Computed values

formula, symmetry, case, experiment, method, remark, result
zinc-blende GaP, -, under biaxial strain of -1.5% in the (001) plane, "unstrained GaP (F-43m): smallest direct gap 2.77 eV (298 K, spectroscopic ellipsometry)", PBE0@PBE, -, calculated lowest direct bandgap 3.592 eV
Th3Si5, P-62m, -, -, r2SCAN+rVV10, the magnetic order is undecided, max. atomic moment 0.03 Bohr magnetons; saturation magnetic polarisation Js 0.02 T; unsigned degree of spin polarisation at EF 6 %; E(lowest non-FM order) − E(FM) 2.5 meV per magnetic atom
ThIr2Ge2, P4/nmm, -, -, PBEsol with the coupling to phonons, -, electronic specific heat coefficient γ 12.38 mJ/(mol K²)
MgTa3H4, P2/m, -, -, r2SCAN, -, mass density 11.40 g cm⁻³; energy above the convex hull of competing phases 112 meV atom⁻¹; cohesion energy 4.48 eV per atom; N(EF) 0.22 per eV per atom
wurtzite ZnS, -, "under biaxial strain of +1.5% in the (0001) plane, other dimensions fixed", "unstrained ZnS (2H, P63mc): band gap 3.91 eV (2 K, gap at Gamma)", PBE, -, calculated bandgap energy 1.97 eV
TaNb2C3 (010) surface, Immm, 8.9 Å slab, -, WC, -, calculated bandgap energy 0.00 eV
NbTeSe, P63mc, -, -, LDA, -, average volume per atom 22.4 Å³ per atom
SrPb2Sn, P4/mmm, -, -, PBEsol, -, calculated bandgap energy 0.00 eV